Task: estimate the r2SCAN result for orthorhombic CaBeB2C in Pnma.
Answer: net magnetic moment per formula unit 0.00 μB